- AlWCa2 (P-1): r2SCAN total spin moment 0.00 μB/formula unit
- Zn15Hf16OsO48 (P1): r2SCAN total spin moment 0.00 μB/formula unit
- SrCaCoN2 (C2/m): r2SCAN total spin moment 0.00 μB/formula unit
- Sn12Cr (Im-3): HSE12s (remark: another spin order may be lower) total spin moment 4.25 μB/formula unit